Computed values

With r2SCAN+U+rVV10, we obtain for FeI6U (space group C2/m) a distance between the nearest iron and iodine atoms of 2.86 Å and a distance between the nearest uranium and iodine atoms of 2.99 Å. With hybrid DFT (HSE06), we obtain for Ni3Co (space group Pm-3m) (on the lattice of Ni3Sn) (remark: doubtful: the run may have ended in a false, metastable or unconverged electronic or spin state) a lowest ω_opt(Γ) (< 0 if imaginary) of 164.0 cm^-1.